{"formula": "Cd1 O12 Rb4 U3", "sg": "Im-3m", "xc": "r²SCAN + SOC", "valence spin splitting [meV]": 0.00, "valence spin splitting coefficient α [eV Å]": 0.00, "conduction spin splitting [meV]": 0.00, "conduction spin splitting coefficient α [eV Å]": 0.00}
{"formula": "BaGa2O4", "sg": "Ama2", "xc": "r²SCAN + SOC", "valence spin splitting [meV]": 0.00, "conduction spin splitting [meV]": 0.00}
{"formula": "Al1 Li1 O4 Sn1", "sg": "Imma", "xc": "r²SCAN + SOC", "valence spin splitting [meV]": 0.00, "valence spin splitting coefficient α [eV Å]": 0.00, "conduction spin splitting [meV]": 0.00, "conduction spin splitting coefficient α [eV Å]": 0.00}
{"formula": "Ba5P3H", "sg": "P63/mcm", "xc": "r²SCAN + SOC", "valence spin splitting [meV]": 0.00, "valence spin splitting coefficient α [eV Å]": 0.00, "conduction spin splitting [meV]": 0.00, "conduction spin splitting coefficient α [eV Å]": 0.00}